Task: estimate the r2SCAN meta-GGA result for Ba3MgRhO6 (R-3c).
Answer: VBM offset between the two spin channels 0.23 eV and energy separation between the spin-up and spin-down conduction band minima 2.40 eV

Q: What does PET-OMAD-S (machine-learned potential) give for SrPdSb (P-6m2) (+1% uniaxial strain along [1-100])?
A: The lowest ω_opt(Γ) (< 0 if imaginary) is 72.92 1/cm.